First-principles data

Task: estimate the r²SCAN result for SnMgEr (I4/mmm).
Answer: elastic stiffness C11 117 GPa, elastic stiffness C12 53.3 GPa, elastic stiffness C13 23.3 GPa, elastic stiffness C33 140 GPa, elastic stiffness C44 32.5 GPa and elastic stiffness C66 70.8 GPa